DFT results

Mg2VN3 (space group Cc)
functional: r2SCAN
net moment: 0.0 μB per atom

monoclinic AgO3Te (space group P21/m)
functional: r2SCAN
energy of formation: -0.8 eV per atom